DFT results

Formula	Symmetry	Functional	Atomic volume [Å^3/atom]
Mo2FeCo3	P63/mmc	r²SCAN	12.4